Simulation summary

- YxSc1−xVO4 (x = 0.5) [I4_1/a], substitutionally disordered alloy: HSE06 energy of the lowest conduction band near the k-point (0.55, 0.38, 0) above the valence-band top 4.23 eV, energy of the lowest conduction band near the k-point (0.01, 0.27, 1) above the valence-band top 4.40 eV
- GaSe1−xSx (x = 0.25) [P6_3/mmc], substitutionally disordered alloy: HSE06 energy separation between the VBM and the lowest conduction band at the K point 2.25 eV